Simulation summary

formula, symmetry, system, method, remark, highest zone-center phonon [cm⁻¹]
In2Au, "Fm-3m, no. 225", +1% biaxial strain in the (110) plane, MACE-MPA-0 (machine-learned potential), without LO-TO splitting, 107
Mg3RbCs2H9, "R-3m, no. 166", -3% uniaxial strain along [11-20], LC-ωPBE, without LO-TO splitting, 1331
CrHPO3·2H2O, "P212121, no. 19", -, r2SCAN+U, without LO-TO splitting, 3639
AgRhW2, "I4/mmm, no. 139", -, DFT-PBEsol, without LO-TO splitting, 229
SnHgCuAgTe4, "I-4, no. 82", -, PET-OMAD-S (machine-learned potential), without LO-TO splitting, 177
Cu3Mg2S4Te, "R3m, no. 160", +1.5% uniaxial strain along [0001], DFT-r2SCAN, without LO-TO splitting, 403
In2ZnLa3, "P4/mmm, no. 123", +1.5% biaxial strain in the (001) plane, DFT-HSE06, without LO-TO splitting, 113
IrMn2Cr, "Fm-3m, no. 225", -, PET-OMat-S (machine-learned potential), without LO-TO splitting, 219
Al2Ga2ScN5, "R3m, no. 160", +1% biaxial strain in the (0001) plane, DFT-r2SCAN, without LO-TO splitting, 799
AuAgLa2, "R3m, no. 160", -, DFT-PBEsol, without LO-TO splitting, 116
SnCdK2S4, "I-4, no. 82", at 2 GPa, DFT-r2SCAN, without LO-TO splitting, 368
SnLaBa2S5, "Cmc21, no. 36", -, r2SCAN+rVV10, has imaginary modes; without LO-TO splitting, 324
Zn5S4Te, "P3m1, no. 156", -, DFT-PBEsol, without LO-TO splitting, 338
BaGaBO3F2, P63/m, -, DFT-PBEsol, without LO-TO splitting, 1268
CoPt3Ge4, "Pm, no. 6", -, DFT-PBEsol, without LO-TO splitting, 281
NiAuTe, P4/nmm, -, MACE-MPA-0 (machine-learned potential), without LO-TO splitting, 126